First-principles data

crystal & symmetry & theory & result \\
\hline
Br$_4$Fr$_4$Rb & I4/m, No. 87 & r2SCAN+rVV10 & cell volume (Z = 2) 962.3 Å³ \\
C$_{10}$H$_{13}$N$_3$O$_3$ & P2$_1$, No. 4 & r2SCAN+rVV10 & cell volume 494.2 Å³; number of atoms in the cell 58 \\
Ag$_2$O$_6$SnW & R-3, No. 148 & DFT (PBEsol) & cell volume (hexagonal axes, 30 atoms) 357.6 Å³ \\
Mg$_2$S$_4$Sn & Pnma, No. 62 & r2SCANh & cell volume 609.3 Å³; number of formula units Z 4 \\
ScInCrO6 & Fmm2 & PET-MAD-S 1.6 (machine-learned potential) & cell volume (36 atoms) 429.1 Å³ \\
GeMg$_4$Si$_3$Sr$_4$ & Pm, No. 6 & PET-OMAD-S (machine-learned potential) & cell volume 297.3 Å³; number of formula units Z 1 \\
NbO$_6$Sr$_2$V & P4/mmm, No. 123 & PET-OMat-S (machine-learned potential) & cell volume (10 atoms) 131.2 Å³ \\
AgInSrZn$_2$ & Imm2, No. 44 & DFT (r2SCAN) & cell volume 226.8 Å³; number of formula units Z 2; volume per atom 22.68 Å³ \\
TaMoN2 & Cmc21 & MS0 & cell volume (Z = 4) 166.3 Å³ \\
Br$_6$PdTc & R3, No. 146 & r2SCAN+rVV10 & cell volume (hexagonal axes) 658.8 Å³; number of formula units Z 3; volume per atom 27.45 Å³ \\
As$_2$CrSnSr & R3m, No. 160 & DFT (r2SCAN) & cell volume (hexagonal axes, Z = 3) 383.6 Å³; volume per atom 25.57 Å³ \\
HfNa$_6$S$_9$Sn$_2$ & C2/m, No. 12 & r2SCAN+rVV10 & cell volume (72 atoms) 1488 Å³ \\
CsRb3C4O4 & Amm2 & DFT (r2SCAN) & cell volume 465.3 Å³; number of atoms in the cell 24 \\
InO$_3$Sc & R3c, No. 161 & DFT (PBE) & cell volume (hexagonal axes, Z = 6) 380.1 Å³ \\
Ca$_2$MoO$_8$Se & I-4, No. 82 & hybrid DFT (HSE06) & cell volume 308.3 Å³; number of formula units Z 2 \\
N$_4$Nb$_2$TiV & Pmm2, No. 25 & mBEEF & cell volume 78.10 Å³; number of atoms in the cell 8 \\
Al$_2$BInN$_4$ & Pm, No. 6 & DFT (PBE) & cell volume (Z = 1) 85.10 Å³ \\
La$_2$MgO$_4$ & Cmce, No. 64 & DFT (r2SCAN) & cell volume (28 atoms) 383.4 Å³ \\
CaO$_6$PbTe & P312, No. 149 & hybrid DFT (HSE06) & cell volume 126.3 Å³; number of formula units Z 1; volume per atom 14.03 Å³ \\
KCo2F5 & Imma & PBE+U & cell volume 488.0 Å³; number of formula units Z 4 \\
NaSc27Sb6N24 & P31m & DFT (PBEsol) & cell volume 803.9 Å³; number of formula units Z 1 \\
OTa$_6$ & C2/m, No. 12 & hybrid DFT (HSE06) & cell volume (28 atoms) 458.3 Å³ \\
Ga$_6$PSbTe$_4$ & C2/m, No. 12 & DFT (PBEsol) & cell volume 560.6 Å³; number of formula units Z 2; volume per atom 23.36 Å³ \\
CdMg$_2$O$_3$ & P3m1, No. 156 & DFT (PBE) & cell volume (6 atoms) 82.25 Å³; volume per atom 13.71 Å³ \\
ZrSn2O6 & P42/mnm & DFT (r2SCAN) & cell volume 223.0 Å³; number of formula units Z 2 \\
wolframite-type zinc tungstate & - & DFT (r2SCAN) & cell volume (12 atoms) 131.4 Å³ \\
cubic indium nitride & - & AM05 & cell volume 127.2 Å³; number of atoms in the cell 8 \\
Ag$_3$Mg$_4$RbSb$_4$ & I4mm, No. 107 & MS-B86bl & cell volume (Z = 2) 773.0 Å³ \\
HfIr2Zn & P4/mmm & DFT (PBEsol) & cell volume 60.37 Å³; number of atoms in the cell 4; volume per atom 15.09 Å³ \\
O$_{12}$Sc$_6$W & R-3, No. 148 & MACE-MPA-0 (machine-learned potential) & cell volume (hexagonal axes) 669.4 Å³; number of formula units Z 3 \\
As$_4$BrPr$_3$Sr$_2$ & R-3m, No. 166 & r2SCAN+rVV10 & cell volume (hexagonal axes, Z = 3) 886.2 Å³; volume per atom 29.54 Å³ \\
NbPt$_2$Rh$_6$ & C2/m, No. 12 & DFT (r2SCAN) & cell volume 259.7 Å³; number of formula units Z 2; volume per atom 14.43 Å³ \\